Computed values

BiLa4Te3 in #65
functional: HSE06
unit cell volume: 549.3 Å³
number of atoms in the cell: 16

AgSr2O3 in #71
functional: r2SCAN
unit cell volume (Z = 2): 187.9 Å³

Au3Si in #225
functional: PET-OMat-S (machine-learned potential)
unit cell volume (16 atoms): 279.5 Å³
volume per atom: 17.47 Å³

GaInNa2Te4 in #82
functional: WC
unit cell volume (16 atoms): 570.7 Å³

MnTi3N3 in P4/mmm
functional: r2SCAN
unit cell volume (Z = 1): 71.19 Å³

Ba4Sr3Mg2 in C2/m
functional: r2SCAN
unit cell volume: 927.9 Å³
number of formula units Z: 2

Zn3Hg3Se4Te2 in #156
functional: PBEsol
unit cell volume: 327.7 Å³
number of formula units Z: 1
volume per atom: 27.31 Å³

cubic vacancy-ordered double perovskite rubidium hexaiodotellurate
functional: r2SCAN
unit cell volume (Z = 4): 1633 Å³

Ni3HgIn2 in P6/mmm
functional: r2SCAN
unit cell volume (Z = 1): 102.5 Å³
volume per atom: 17.09 Å³

HgLu2Te4 in #10
functional: r2SCAN+rVV10
unit cell volume: 235.6 Å³
number of formula units Z: 1

HgCdSeTe in Pmm2
functional: Stillinger-Weber (force field)
unit cell volume: 123.1 Å³
number of formula units Z: 1

Ti7Sr2O16 in #148
functional: r2SCAN
unit cell volume (hexagonal axes): 804.8 Å³
number of atoms in the cell: 75

AuLiSb in #215
functional: rev-vdW-DF2
unit cell volume (Z = 4): 274.1 Å³

NiCeSb2 in #129
functional: PBEsol
unit cell volume (Z = 2): 175.4 Å³

LiRuGaAl in F-43m
functional: PBE
unit cell volume (Z = 4): 220.6 Å³

Bi2Pd in #225
functional: PBEsol
unit cell volume (12 atoms): 307.0 Å³
volume per atom: 25.58 Å³

InAgTeS in #24
functional: PBEsol
unit cell volume (Z = 4): 448.6 Å³

Rh5Ti3 in #55
functional: MACE-MPA-0 (machine-learned potential)
unit cell volume (16 atoms): 233.9 Å³

Ge2Y2Te5 in P-3m1
functional: LDA
unit cell volume (9 atoms): 263.7 Å³

NbCu3 in Pm-3m
functional: r2SCAN
unit cell volume (4 atoms): 54.49 Å³

RhVZr2 in #123
functional: PBEsol
unit cell volume (4 atoms): 69.05 Å³
volume per atom: 17.26 Å³

MgPt in Pm-3m
functional: r2SCAN
unit cell volume: 30.86 Å³
number of atoms in the cell: 2

Ga2Tl2S3Te in #6
functional: PBEsol
unit cell volume: 194.0 Å³
number of formula units Z: 1

AlAu4Mg3 in #123
functional: optB86b-vdW
unit cell volume (Z = 1): 137.4 Å³

Ti5Ta2Rh in Fmm2
functional: r2SCAN
unit cell volume: 530.6 Å³
number of atoms in the cell: 32
volume per atom: 16.58 Å³

SnAlTa6C4 in #187
functional: PET-OMAD-S (machine-learned potential)
unit cell volume: 161.4 Å³
number of atoms in the cell: 12

Al4Te4BrClI2 in #1
functional: PET-MAD-S 1.6+D3(BJ) (machine-learned potential)
unit cell volume: 418.5 Å³
number of formula units Z: 1
volume per atom: 34.87 Å³

Ce7Ni2O16 in Cmmm
functional: r2SCAN+U
unit cell volume (Z = 2): 648.0 Å³

VW2Ge3Si3 in I4mm
functional: PET-OMat-S (machine-learned potential)
unit cell volume: 257.3 Å³
number of formula units Z: 2

BaSiBi in #194
functional: r2SCAN
unit cell volume (Z = 4): 409.4 Å³

Pb2MoTi3 in #65
functional: WC
unit cell volume (Z = 2): 220.7 Å³

CuCoLa2C in #123
functional: HSE06
unit cell volume: 101.2 Å³
number of formula units Z: 1